Within r2SCAN, IrOs<sub>2</sub>Nb (P4/mmm) is found to have a calculated band gap with SOC of 0.00 eV.
Ta3NbMo2 (P4/mmm) was studied in r2SCAN, where its calculated band gap with SOC equals 0.00 eV.